Calculated properties

According to rev-vdW-DF2, the K$_{Ba}$ defect (14-fold site) in Ba$_{3}$Ga$_{2}$Al$_{3}$ (P6$_{3}$/mmc, #194) (1 in 12) (remark: doubtful: it includes the strain energy of another functional's geometry) has a substitution energy E$_{sub}$ of 1.17 eV. At the PET-OMat-S (machine-learned potential) level, the Sn$_{P}$ defect (site 1 of 4) in HgGa$_{4}$P$_{4}$Se (Cm, #8) (1 in 12) shows a substitution energy E$_{sub}$ of 1.56 eV. At the PET-OMat-S (machine-learned potential) level, tin-site vanadium in SrSnS$_{3}$ (R$\bar{3}$, #148) (1 in 6) shows a substitution energy E$_{sub}$ of -0.81 eV. At the PBEsol level, the Cd$_{In}$ defect (site 2 of 2) in In$_{3}$Ga$_{2}$AlAs$_{6}$ (P2, #3) (1 in 6) shows a substitution energy E$_{sub}$ of 0.78 eV. According to r2SCAN+SOC, Bi substituting for Nb in NbS (P-3m1) (1 in 18) has a substitution energy E$_{sub}$ of 4.37 eV. At the r2SCAN level, Hf substituting for Zr in Zr3Ti3Sn2Si (P-62m) (1 in 9) shows a substitution energy E$_{sub}$ of 0.29 eV. At the PBEsol level, As substituting for N (next to 6 Ta) in Ta2MoN3 (P-6m2) (1 in 12) shows a substitution energy E$_{sub}$ of 5.28 eV. At the r2SCAN level, the Pb$_{Mg}$ defect (site 2 of 6) in Mg$_{4}$YCu (Cmmm, #65) (1 in 32) shows a substitution energy E$_{sub}$ of -0.74 eV. According to PBEsol, the P$_{N}$ defect in RbVN$_{2}$ (Fd$\bar{3}$m, #227) (1 in 16) (remark: doubtful: the cell's symmetry or starting geometry may have kept it from a lower structure) has a substitution energy E$_{sub}$ of 1.63 eV. According to PBEsol, the Mn$_{Cu}$ defect in Ti$_{3}$Cu$_{2}$O (P4$_{1}$32, #213) (1 in 8) has a substitution energy E$_{sub}$ of 0.35 eV. At the HSE06 level, Sr substituting for W in delta-WN (P-6m2) (1 in 18) shows a substitution energy E$_{sub}$ of -0.90 eV. According to BEEF-vdW, Bi substituting for Sn (site 2 of 2) in Sn3Te4 (R-3m) (1 in 12) (remark: doubtful: it includes the strain energy of another functional's geometry) has a substitution energy E$_{sub}$ of -0.01 eV. According to PET-OMAD-S (machine-learned potential), Mo substituting for Ti in Hf2TiInN (P4/mmm) (1 in 6) has a substitution energy E$_{sub}$ of 1.00 eV. According to optB86b-vdW, Sr substituting for Ca in Ca2RuZn3 (R-3m) (1 in 8) (remark: doubtful: it includes the strain energy of another functional's geometry) has a substitution energy E$_{sub}$ of 0.50 eV. At the HSE06 level, the Co$_{Os}$ defect in Li$_{4}$OsH$_{6}$ (R$\bar{3}$c, #167) (1 in 4) (remark: doubtful: it includes the strain energy of another functional's geometry) shows a substitution energy E$_{sub}$ of 1.61 eV. At the PBEsol level, the In$_{Au}$ defect (next to 6 Au and 6 Pd) in Pd$_{2}$Au$_{7}$ (P$\bar{3}$1m, #162) (1 in 21) (remark: doubtful) shows a substitution energy E$_{sub}$ of -1.11 eV.